According to r2SCAN, a substitutional vanadium impurity at the Mo site in Mo<sub>2</sub>GaC MAX phase in P6<sub>3</sub>/mmc, no. 194 (1 in every 16 substituted) has a lattice constant a of 3.050 Å, a lattice constant c of 13.05 Å, a mean distance from the doped site to its 3 nearest neighbours of 2.022 Å and a change in volume per atom of -0.715 %.

According to r2SCAN, V<sub>2</sub>Cr<sub>3</sub> in I4/mmm, no. 139 (biaxially strained by -1% in the (110) plane) has a lattice constant a of 2.880 Å, a lattice constant c of 14.31 Å, a density of 7.214 g/cm³, a mean distance to the nearest neighbour of 2.447 Å, a shortest distance from Cr to its first shell of neighbours of 2.418 Å and a longest distance from Cr to its first shell of neighbours of 2.539 Å.